Calculated properties

compound & space group & theory & result \\
\hline
K$_{2}$PdZn$_{2}$Cl$_{8}$ (potassium palladium zinc chloride) & C2/m & PET-OMat-S (machine-learned potential) & unit cell volume (26 atoms) 844.3 Å³ \\
Ga$_{4}$N$_{3}$F$_{3}$ & C2 & SevenNet-0 (machine-learned potential) & unit-cell volume 222.0 Å³; number of atoms in the cell 20; volume per atom 11.10 Å³ \\
monoclinic Ga$_{2}$O$_{3}$ & - & PBE0 & volume of the unit cell 210.4 Å³; number of formula units Z 4 \\
Sr$_{2}$RuAgZn$_{6}$ intermetallic & C2/m & DFT-PBEsol & unit cell volume (Z = 2) 431.0 Å³; volume per atom 21.55 Å³ \\